Simulation summary

At the r²SCAN+rVV10 level, Fm-3m YN(100) on Fm-3m LiCl(100) shows a work of separation of 1.13 J/m², a shortest distance across of 2.22 Å and an interface dipole of -1.27 eV. At the r²SCAN+rVV10 level, the Pm-3m PrB6(111)/P-3m1 Ni2In3(10-10) interface shows a work of separation of 1.93 J/m², a shortest distance across of 2.01 Å and a contact potential of -0.373 eV. According to r²SCAN+rVV10, the Pm-3m Sr3SnO(110)/Fm-3m Au(111) interface has a work of separation of 1.46 J/m², a shortest distance across of 2.68 Å and a contact potential of -3.36 eV. According to r²SCAN+rVV10, R-3m Bi(0001) on I4/mmm Gd2BiO2(103) has a work of separation of 0.601 J/m², a shortest distance across of 3.21 Å and a contact potential of 0.281 eV. At the r²SCAN+rVV10 level, Pnma Ni2Si(100) on R-3m Al4C3(0001) (remark: this method failed a lab check: work of separation) shows a work of separation of 2.32 J/m². At the r²SCAN+rVV10 level, the Cmcm YGe3(010)/Pm-3m ZrIr3(100) interface, fit 3 shows a work of separation of 4.43 J/m², a shortest distance across of 2.42 Å and a contact potential of -0.487 eV. At the r²SCAN+rVV10 level, the P-3m1 La2O3(0001)/P6_3/mmc MoSe2(0001) interface shows a work of separation of 0.354 J/m², a shortest distance across of 3.12 Å and an interface dipole of -0.0544 eV. At the r²SCAN+rVV10 level, Fm-3m LaH2(111) on Pm-3m Ba3SnO(111) shows a work of separation of 1.15 J/m², a shortest distance across of 2.26 Å and a contact potential of 0.16 eV. At the r²SCAN+rVV10 level, the I4/mcm Mo5Si3(110)/Im-3m Fe(110) interface shows a work of separation of 4.54 J/m², a shortest distance across of 2.27 Å and a contact potential of -0.56 eV. According to r²SCAN+rVV10, the P-3m1 Ge2Sb2Te5(0001)/Pnma GeS(100) interface has a work of separation of 0.33 J/m², a shortest distance across of 3.65 Å and an interface dipole of -0.02 eV. According to r²SCAN+rVV10, P42/mnm GeO2(110) on F-43m CdS(110) has a work of separation of 0.41 J/m², a shortest distance across of 2.36 Å and an interface dipole of 0.37 eV. According to r²SCAN+rVV10, Fm-3m Ir(110) on P63/mmc Ti(10-11) has a work of separation of 6.77 J/m², a shortest distance across of 2.39 Å and a contact potential of 0.98 eV.